Compound & Space group & Functional & Remark & Barrier to splitting gaseous NH3 in RPBE [eV] & Barrier to splitting adsorbed NH3 in RPBE [eV] & Transition-state energy for splitting NH3 in RPBE [eV] & Energy of NH3's fragments side by side in RPBE [eV] \\
\hline
(0 0 1) LuFe$_2$Si$_2$ surface & I4/mmm & RPBE & on (001), nearest to Lu and Si & 0.02 & 0.75 & 0.02 & -0.66 \\